DFT results

BaAuO$_{2}$ (space group No. 12) was studied in r2SCAN+D4, where its unit cell volume equals 286.0 Å³ and its number of atoms in the cell equals 16. Within PET-OMat-S (machine-learned potential), IrNi$_{2}$Ag (space group No. 166) is found to have a unit-cell volume (hexagonal axes) of 162.5 Å³, a number of atoms in the cell of 12 and a volume per atom of 13.54 Å³. ThScBi (space group No. 139) was studied in r2SCAN+rVV10, where its cell volume V (12 atoms) equals 340.9 Å³. CrNi$_{5}$ (space group No. 65) was studied in N12, where its volume of the unit cell equals 126.2 Å³ and its number of atoms in the cell equals 12. RhO(OH) (space group Fdd2) was studied in r2SCAN+D4, where its unit cell volume (Z = 16) equals 521.6 Å³. Cr$_{2}$O(PO$_{4}$) (space group No. 62) was studied in r2SCAN+U, where its unit cell volume (32 atoms) equals 349.8 Å³. Within r2SCAN, Cu$_{3}$Pt$_{2}$Ni (space group No. 156) is found to have a volume of the unit cell of 77.83 Å³ and a number of atoms in the cell of 6. Within r2SCAN, Ti$_{2}$Sn$_{2}$O$_{7}$ (space group No. 12) is found to have a conventional cell volume of 316.0 Å³ and a number of atoms in the cell of 22. Pt$_{3}$Ag$_{5}$ (space group No. 65) was studied in r2SCAN, where its volume of the conventional unit cell (16 atoms) equals 262.9 Å³. Within rVV10, V$_{2}$AlC MAX phase (space group No. 194) is found to have a unit cell volume of 96.72 Å³ and a number of atoms in the cell of 8. LaZn (space group No. 166) was studied in PBEsol, where its cell volume V (hexagonal axes) equals 150.5 Å³ and its number of atoms in the cell equals 6. Within r2SCAN, Ca$_{4}$ReN$_{5}$ (space group No. 79) is found to have a volume of the conventional unit cell (Z = 2) of 276.6 Å³. TlSbF$_{4}$ (space group No. 5) was studied in HISS, where its unit cell volume equals 254.0 Å³ and its number of atoms in the cell equals 12. NaCl-type CeN was studied in r2SCAN, where its volume of the unit cell (Z = 4) equals 131.1 Å³. Within PBEsol, Ta$_{2}$RuAl$_{3}$ (space group No. 166) is found to have a unit cell volume (hexagonal axes, Z = 3) of 272.6 Å³. Within MACE-MPA-0 (machine-learned potential), Y$_{2}$ScBN$_{4}$ (space group No. 8) is found to have a unit-cell volume of 281.0 Å³ and a number of atoms in the cell of 16. marcasite-type OsP$_{2}$ (space group No. 58) was studied in PBE, where its volume of the unit cell equals 89.76 Å³ and its number of atoms in the cell equals 6. DyCuOSe (space group P4/nmm) was studied in r2SCAN, where its unit cell volume (8 atoms) equals 130.1 Å³. AgYS$_{2}$ (space group No. 160) was studied in PET-MAD-S 1.6 (machine-learned potential), where its unit cell volume (hexagonal axes, Z = 3) equals 284.5 Å³ and its volume per atom equals 23.71 Å³. Hg$_{5}$In$_{2}$S$_{8}$ (space group No. 119) was studied in r2SCAN, where its unit cell volume equals 777.0 Å³ and its number of formula units Z equals 2. Within PBEsol, Ga7P6As (space group R3m) is found to have a volume of the unit cell (hexagonal axes) of 859.0 Å³, a number of atoms in the cell of 42 and a volume per atom of 20.45 Å³. Within HSE12, NbPtSi (space group No. 62) is found to have a unit cell volume (12 atoms) of 179.7 Å³. Within r2SCAN, Ag$_{2}$BaGeCl$_{6}$ (space group No. 146) is found to have a volume of the unit cell (hexagonal axes, Z = 3) of 834.5 Å³. AlB5P5As (space group Pm) was studied in HSE06, where its cell volume (Z = 1) equals 158.5 Å³. Ti$_{5}$TaAl$_{2}$C$_{4}$ (space group No. 156) was studied in r2SCAN, where its conventional cell volume (12 atoms) equals 153.2 Å³. Cr$_{3}$Co (space group No. 223) was studied in LDA (remark: doubtful), where its volume of the conventional unit cell equals 84.25 Å³ and its number of atoms in the cell equals 8. Within r2SCAN+rVV10, La4AsTeSe2 (space group P2/m) is found to have a unit cell volume (8 atoms) of 238.8 Å³. PdMoS$_{4}$ (space group No. 74) was studied in PET-OMat-S (machine-learned potential), where its conventional cell volume equals 482.4 Å³ and its number of atoms in the cell equals 24. CaBaTi$_{2}$O$_{6}$ (space group No. 38) was studied in PET-OMAD-S (machine-learned potential), where its volume of the conventional unit cell equals 248.7 Å³, its number of formula units Z equals 2 and its volume per atom equals 12.44 Å³. Ru2CuNi (space group P4mm) was studied in PBEsol, where its cell volume V equals 48.92 Å³ and its number of atoms in the cell equals 4. Within PBEsol, Zr$_{2}$Zn$_{3}$Al (space group No. 166) is found to have a volume of the unit cell (hexagonal axes, 18 atoms) of 294.3 Å³. KSbSe2 (space group P-1) was studied in r2SCAN+rVV10, where its unit-cell volume (16 atoms) equals 484.3 Å³ and its volume per atom equals 30.27 Å³.